Simulation summary

According to r²SCAN, Mg2Sc2Au (space group I4/mmm) has a formation energy from the elements of -0.38 eV/atom.
At the HSE06 level, a vacancy on the Si sublattice (V_Si) in SiSe2 (space group P2_1/c) (Wyckoff 4e, x = 0.36, y = 0.2, z = 0.36) (remark: further charges may be stable) shows a trap level E_t − E_v (0/2+) of 0.59 eV, a trap depth E_c − E_t (0/2+) of 2.65 eV, a trap level E_t − E_v (-/0) of 1.89 eV, a trap depth E_c − E_t (-/0) of 1.36 eV, a trap level E_t − E_v (2-/-) of 1.93 eV and a trap depth E_c − E_t (2-/-) of 1.32 eV.